DFT results

HSE06 hybrid DFT run on monoclinic CaCuGe2O6 in C2/c, No. 15 finished: theoretical direct gap Eg^dir = 3.80 eV